Computed values

compound & space group & functional & result \\
\hline
Ba4Cu2O7 & P2_1/c, no. 14 & r2SCAN meta-GGA & me*[010] 4.1 m0; electron effective mass in a direction tilted 10 degrees from the c axis 9.5 m0; electron eff. mass (10° off the (100) normal) 22 m0 \\
BaBiO(BO3) & Pnma, no. 62 & r2SCAN meta-GGA & electron effective mass along c 0.55 m0; me*[010] 0.74 m0; conduction-band effective mass along a 1.6 m0 \\
MgZnV2O6 & Cm, no. 8 & r²SCAN+U & me*[010] 2.4 m0; electron effective mass at 4° from c* 34 m0 \\
RbMgAuTe2 & Cmme, no. 67 & r²SCAN+rVV10 & me*[010] 0.39 m0; conduction-band effective mass along a 0.43 m0; electron effective mass along c 0.46 m0 \\
CaTi2O(PO4)2 & Pnma & r²SCAN+U & me*[010] 28 m0 \\
Na4HgI4 & I4/m, no. 87 & r²SCAN+rVV10 & effective mass of conduction electrons within the a–b plane 1.4 m0; electron effective mass along c 1.2 m0 \\
CuAsO4 & C2/m, no. 12 & r²SCAN+rVV10 & me*[010] 2.4 m0; electron effective mass in a direction tilted 8 degrees from the c axis 2.6 m0; electron eff. mass (8° off the (100) normal) 21 m0 \\
K3YPu2O9 & P-3m1, no. 164 & r2SCAN meta-GGA & effective mass of conduction electrons within the a–b plane 19 m0; electron effective mass along c 16 m0 \\
BaPdS2 & Cmcm & r²SCAN+rVV10 & electron effective mass along c 0.38 m0; conduction-band effective mass along a 0.75 m0; me*[010] 0.88 m0 \\
Na2YAcS4 & P2/m, no. 10 & r²SCAN+rVV10 & electron effective mass in a direction tilted 8 degrees from the c axis 0.48 m0; me*[010] 0.60 m0; electron eff. mass (8° off the (100) normal) 0.86 m0 \\
ordered Mg0.5Cd0.5Te & Pmc2_1, no. 26 & r²SCAN+rVV10 & conduction-band effective mass along a 0.16 m0; electron effective mass along c 0.16 m0; me*[010] 0.19 m0 \\
Y4Hf3O12 & P-1, no. 2 & r2SCAN meta-GGA & me* at 15° from [01−1] 1.7 m0; me* at 29° from [1−1−1] 2.5 m0; electron eff. mass (19° off the (100) normal) 5.4 m0 \\
CsRbCdH4 & Cmcm & r2SCAN meta-GGA & electron effective mass along c 0.50 m0; conduction-band effective mass along a 0.62 m0; me*[010] 0.71 m0 \\
MgSnTeO6 & P321, no. 150 & r2SCAN meta-GGA & effective mass of conduction electrons within the a–b plane 0.33 m0; electron effective mass along c 0.39 m0 \\
Cu2ZrS3 & P2_1/m, no. 11 & r²SCAN+rVV10 & me*[010] 0.48 m0; electron effective mass in a direction tilted 16 degrees from the c axis 0.85 m0; electron eff. mass (16° off the (100) normal) 7.2 m0 \\
LiAgHgI4 & I-4, no. 82 & r²SCAN+rVV10 & effective mass of conduction electrons within the a–b plane 0.39 m0; electron effective mass along c 0.60 m0 \\
stibioclaudetite (SbAsO3) & - & r²SCAN+rVV10 & electron effective mass at 9° from c* 0.86 m0; me*[010] 0.89 m0; effective mass of electrons at an angle of 9° to the crystallographic a axis 1.6 m0 \\
Tl3DyTm2Se6 & C2/m, no. 12 & r²SCAN+rVV10 & out-of-plane (⊥ ab) electron effective mass m* 0.73 m0; me*[010] 0.90 m0; conduction-band effective mass along a 0.91 m0 \\
NaIrF5 & C2/c, no. 15 & r2SCAN meta-GGA & conduction-band effective mass along a 14 m0; me*[010] 21 m0 \\
Rb2WF6 & P-3m1, no. 164 & r²SCAN+U & effective mass of conduction electrons within the a–b plane 18 m0; electron effective mass along c 7.5 m0 \\
CsBaNp2O7 & P4/mmm, no. 123 & r2SCAN meta-GGA & effective mass of conduction electrons within the a–b plane 2.0 m0 \\
HgNO2 & P2_1/c, no. 14 & r²SCAN+rVV10 & me*[010] 2.1 m0; electron effective mass in a direction tilted 3 degrees from the c axis 2.3 m0; electron eff. mass (3° off the (100) normal) 2.6 m0 \\
Li3Sm2DyTe6 & C2/m, no. 12 & r²SCAN+rVV10 & conduction-band effective mass along a 0.36 m0; me*[010] 0.36 m0; out-of-plane (⊥ ab) electron effective mass m* 0.46 m0 \\
Sr2ZnPdO5 & Cmc2_1, no. 36 & r2SCAN meta-GGA & conduction-band effective mass along a 0.67 m0; electron effective mass along c 1.1 m0; me*[010] 36 m0 \\